Calculated properties

KRhSe2 (P-3m1, No. 164), (10-10) face, slab thickness = 9.9 Å | WC | computed lowest direct bandgap 0.202 eV
PdPt7Ge2 (Cm, No. 8) | SCAN+rVV10 | E_form -0.30 eV per atom
RbTaWO6 (Imma, No. 74) | r2SCAN meta-GGA | m*_DOS (electrons) 2.1 mₑ | electron effective density of states (Nc) at 300 K 7.5e+19 cm^-3 | CB1–CB2 separation 0.05 eV | hole mass 2.2 mₑ | density of states effective mass of holes 6.2 mₑ | effective density of states for holes at T = 300 K 3.9e+20 cm^-3
K2PdCl6(110) covered by Mg2Sn(110) | r2SCAN+rVV10 | interface separation energy 1.48 J/m² | shortest nearest-neighbor distance across the interface 2.40 Å | interfacial dipole -2.25 eV
Cu2CdSiS4 (Pmn21) | HSE06+D3 | E_form -0.65 eV per atom
ordered Sc0.125Ga0.875N (Cm, No. 8), vanadium substituting for scandium, at the allowed chemical potentials that minimize its formation energy | r2SCAN with HSE06 band edges (remark: further charges may be stable) | E_form (EF at midgap) -0.40 eV
K2ZrH6 (Ama2, No. 40) | r2SCAN meta-GGA | bulk modulus B0 35 GPa
CdLiVO4 (Cmcm, No. 63), at a pressure of 5 GPa | DFT-LDA | mean high-frequency relative permittivity 4.232 | direction-averaged n(0) 2.057
Y4GeO8 (C2/m, No. 12) | r2SCAN meta-GGA | electron band mass 0.60 mₑ
CaMnF4 (P4/nbm, No. 125) | r2SCAN+U | mean Mn spin magnetic moment including the spin polarization it induces 5 Bohr magnetons
HgGeSe (Pmn21) | HSE06+SOC | Seebeck coefficient α at 300 K without doping -243 μV K⁻¹ | Seebeck coefficient α at 600 K without doping -138 μV K⁻¹ | Seebeck coefficient α at 900 K without doping -110 μV K⁻¹
HfTiSnS6 (P3m1), V substituting for Hf, 1 in 4 | r2SCAN meta-GGA | total magnetic moment per cell 1 Bohr magnetons | largest atomic spin magnetic moment 1.179 Bohr magnetons
Zr2Co2Ge (C2/c, No. 15) | r2SCAN meta-GGA | volume per atom 15.8 A^3/atom
β-B2O3 (Cmc21) | AFQMC on cohesion (with the RPA's size correction) | AFQMC atomization energy per atom 6.65 eV per atom | ratio of the correlation contribution to the total cohesive energy 27 %; vs measured: B2O3 (hexagonal, P3121): cohesive energy 6.4718 eV per atom (0 K)
CoSF (P2/m, No. 10), (001) face, top layer a half-occupied layer of F, then a half-occupied layer of Co, a half-occupied layer of F and S, from the bulk band edges | HSE06 hybrid DFT | surface IP 6.61 eV
delta-Ni5Ga3 | r2SCAN meta-GGA | C44 88.0 GPa | C55 98.5 GPa | C66 111 GPa
NiPtO3 (R-3, No. 148), (11-20) face, slab thickness = 10.3 Å | HISS (remark: not the ground state; doubtful) | surface electron affinity (EA) 5.77 eV
ZrPt6Ga (P4/mmm, No. 123) | r2SCAN meta-GGA | nearest-neighbour Pt–Ga distance 2.78 Å | shortest Pt–Pt distance 2.78 Å | nearest-neighbour Zr–Pt distance 2.82 Å
Al2SnO4 (Ama2, No. 40) | r2SCAN meta-GGA | nearest-neighbour Al–O distance 1.73 Å | nearest-neighbour Sn–O distance 2.12 Å
Cs4La3USe8 (R-3m, No. 166) | r2SCAN+rVV10 | n(U 5f) per atom summed over filled states 3.2 | mean energy of the filled uranium 5f states measured from the valence band edge -0.10 eV | n(Se 4p) per atom summed over filled states 4.8 | mean energy of the filled selenium 4p states measured from the valence band edge -3.09 eV
ZnGaON (Pmc2_1, No. 26) | r2SCAN meta-GGA | longitudinal piezoelectric e constant maximised over direction 1.10 C m⁻² | longitudinal d_max 5.8 pC/N | largest shear piezoelectric strain coefficient 8.4 pC/N | magnitude of the piezoelectric charge constant under hydrostatic pressure 0.6 pC/N | maximum longitudinal piezoelectric voltage coefficient 56.9 mV m/N | highest electromechanical coupling constant K² (thickness mode) 4.4 %
C12H8N2O7S (Cc, No. 9) | HSE06 hybrid DFT | computed lowest direct bandgap 3.84 eV | computed SOC-corrected band gap 3.75 eV
CaIrGaSn (Cmc2_1, No. 36), at a pressure of 2 GPa | rev-vdW-DF2 | near-Fermi-level density of states (DOS, window half-width ≈ 0.2 eV) 0.474 states/eV per atom
La4Au2O9 (Pbcn, No. 60) | r2SCAN meta-GGA | band gap pressure coefficient 0.5 meV/GPa | computed ∂Eg/∂(ln V) -0.06 eV | computed change in the smallest direct energy gap per unit volumetric strain -0.13 eV | B 114 GPa
VWMo2 (P4/mmm) | r2SCAN meta-GGA | ρ × λ (worst axis) 8.73 ×10⁻¹⁶ Ω m²
Ca3Mg2Cu2Sb4 (P-3m1, No. 164) | r2SCAN+rVV10 | C11 118 GPa | C12 38.4 GPa | C13 25.3 GPa | C33 74.6 GPa | C44 33.5 GPa | C14 2.7 GPa
Mn2CoGe (F-43m), +1.5% uniaxial strain along [001] | GGA-PBEsol (remark: doubtful) | volume per atom 11.3 A^3/atom
CoSnPb (P4/nbm), 2 + 2 superlattice | r2SCAN meta-GGA | computed band-gap energy 0.00 eV
Cd3Se2S (Cc, No. 9), sulfur on the cadmium site (S(Cd)), site at 0.02 0.42 0.01, multiplicity 4, Wyckoff letter a | DD-RSH-CAM | charge-state transition level (2+/+) referenced to the VBM 0.44 eV | charge-state transition level (2+/+) under the CBM 1.76 eV | charge-state transition level (+/0) referenced to the VBM 0.67 eV | charge-state transition level (+/0) under the CBM 1.53 eV | charge-state transition level (0/−) referenced to the VBM 1.74 eV | charge-state transition level (0/−) under the CBM 0.46 eV
ordered Rb2.5Na0.5Bi (P6_3/mmc, No. 194) | r2SCAN+rVV10 | E_form -0.44 eV per atom
Hf4N3 (R3m, No. 160) | DFT-LDA | E_form -1.81 eV per atom
BiAs3S6 (P21/m), (10-1) surface, ending in As over S, from the bulk band edges | r2SCAN+rVV10 | surface IP 5.23 eV